crystal & method & root-mean-square displacement of Y along one axis at 298 K [angstrom] & root-mean-square displacement of Si along one axis at 298 K [angstrom] \\
\hline
ThSi2-type yttrium disilicide & r²SCAN & 0.100 & 0.104 \\